DFT results

| Formula | Symmetry | Method | Result |
|---|---|---|---|
| LaSc2Ag2 | P4/mbm | r2SCAN | lanthanum 5d density of states at the Fermi energy per eV per lanthanum atom 1.17; lanthanum 4f density of states at the Fermi energy per eV per lanthanum atom 0.11; scandium 3d density of states at the Fermi energy per eV per scandium atom 1.14; silver 4d density of states at the Fermi energy per eV per silver atom 0.055 |
| Mg2ZrIn3 | No. 65 | r2SCAN | zirconium 4d density of states at the Fermi energy per eV per zirconium atom 0.88; indium 5s density of states at the Fermi energy per eV per indium atom 0.049; indium 5p density of states at the Fermi energy per eV per indium atom 0.22 |
| Y6PtAg5 | No. 65 | r2SCAN | yttrium 4d density of states at the Fermi energy per eV per yttrium atom 0.75; platinum 5d density of states at the Fermi energy per eV per platinum atom 0.16; silver 4d density of states at the Fermi energy per eV per silver atom 0.059 |
| Ba2Pd6SnSi | No. 12 | r2SCAN | barium 5d density of states at the Fermi energy per eV per barium atom 0.25; palladium 4d density of states at the Fermi energy per eV per palladium atom 0.22; tin 5s density of states at the Fermi energy per eV per tin atom 0.042; tin 5p density of states at the Fermi energy per eV per tin atom 0.81; silicon 3p density of states at the Fermi energy per eV per silicon atom 0.63 |